Computed values

GGA-PBEsol predicts that CsK2Br3 in P-3m1 has a unit cell volume (Z = 1) of 231.9 Å³.
r²SCAN+rVV10 predicts that RbNaPoCl6 in P312 has a unit cell volume (9 atoms) of 293.8 Å³ and a volume per atom of 32.65 Å³.
GGA-PBEsol gives Cu3C in R-3c a unit cell volume (hexagonal axes) of 262.3 Å³ and a number of atoms in the cell of 24.
r²SCAN+D3(BJ)-ATM gives YAgOTe in P3m1 a unit cell volume (4 atoms) of 91.75 Å³ and a volume per atom of 22.94 Å³.
r²SCAN+rVV10 predicts that LiZr2Pt3As3 in Imm2 has a unit cell volume of 339.5 Å³ and a number of atoms in the cell of 18.
HSE predicts that Na2InBO4 in I-4 has a unit cell volume of 190.4 Å³ and a number of atoms in the cell of 16.
r²SCAN gives SrHfO3 in R-3c a unit cell volume (hexagonal axes, 30 atoms) of 411.0 Å³.
r²SCAN predicts that CrPaSe4 in C2/c has a unit cell volume (Z = 4) of 562.3 Å³.
r²SCAN+rVV10 gives AgHgSBr in Pmma a unit cell volume (Z = 4) of 417.0 Å³.
GGA-PBEsol gives MgCd2ZnO4 in Imma a unit cell volume of 358.6 Å³ and a number of formula units Z of 4.
PET-OMat-S (machine-learned potential) predicts that IrAgPtNiAl4 in Pmmm has a unit cell volume (8 atoms) of 114.1 Å³.
GGA-PBEsol predicts that CaCu4As2 in R-3m has a unit cell volume (hexagonal axes) of 324.5 Å³ and a number of atoms in the cell of 21.
r²SCAN predicts that IrHgIn3 in Pm-3m has a unit cell volume of 138.1 Å³ and a number of formula units Z of 1.
r²SCAN gives Ba3Ge2N2 in P2_1/m a unit cell volume (Z = 2) of 364.6 Å³.
GGA-PBE predicts that Li3PS2Se2 in Fmm2 has a unit cell volume (Z = 4) of 700.4 Å³.
SevenNet-l3i5 (machine-learned potential) predicts that Eu2H3Cl in P-3m1 has a unit cell volume of 96.11 Å³ and a number of atoms in the cell of 6.
rigid-ion Morse (force field) gives α-quartz SiO2 in P3_121 a unit cell volume (Z = 3) of 114.1 Å³.
GGA-PBEsol predicts that Ba4Sb2O in I4mm has a unit cell volume (14 atoms) of 492.0 Å³.
rev-vdW-DF2 gives FeGeO2 in Cm a unit cell volume (16 atoms) of 192.0 Å³ and a volume per atom of 12.00 Å³.
MACE-MPA-0 (machine-learned potential) predicts that YPd6Ga in P4/mmm has a unit cell volume of 133.1 Å³ and a number of formula units Z of 1.
AM05 predicts that La2ScSnN in P4/mmm has a unit cell volume (5 atoms) of 115.9 Å³ and a volume per atom of 23.18 Å³.
r²SCAN predicts that Sr2Ga2O5 in Pbca has a unit cell volume of 1031 Å³ and a number of formula units Z of 8.
GGA-PBE predicts that ordered In0.5Ga0.25Al0.25As in Cm has a unit cell volume of 423.1 Å³, a number of atoms in the cell of 16 and a volume per atom of 26.44 Å³.
r²SCAN gives NaGaS2 in I-42d a unit cell volume (Z = 4) of 364.0 Å³ and a volume per atom of 22.75 Å³.